Computed values

At the Boltzmann equation in the hybrid HSE06 level, Ca$_{4}$NaB$_{3}$N$_{6}$ (Im$\bar{3}$m, cubic) shows a HSE06 BTE fraction of phonon thermal conductivity arising from intermode tunneling at 300 K of 23.35 %, a lattice thermal conductivity anisotropy ratio κ$_{max}$/κ$_{min}$ at 300 K (BTE, HSE06) of 1.00, a κ$_{L}$ along the lowest-κ direction at 300 K (HSE06, BTE) of 2.53 W m-1 K-1, a mode-averaged relative phonon linewidth ⟨Γ/ω⟩ (HSE06 + BTE, 300 K) of 7.89 % and a κ$_{l}$,avg (HSE06, T = 300 K) of 2.53 W m-1 K-1.
According to Boltzmann equation in the hybrid HSE06, CrP2O7 (P21) has a HSE06 BTE fraction of phonon thermal conductivity arising from intermode tunneling at 300 K of 7.02 % and a mode-averaged relative phonon linewidth ⟨Γ/ω⟩ (HSE06 + BTE, 300 K) of 1.49 %.